{"compound": "monoclinic ZrO2", "system": "Mg_Zr–Ca_Zr", "method": "r²SCAN", "E_bind for Ca_Zr (q = -2) + Mg_Zr (q = -2) -> (Ca_Zr-Mg_Zr) (q = -4) (positive = bound) [eV]": -0.57}